Computed values

RbLiZnO2 (space group No. 15) by DFT-r2SCAN => magnetic moment 0.00 μB per formula unit
Y2Mo3Si4 (space group No. 62) by DFT-r2SCAN => total magnetic moment 0.00 μB per formula unit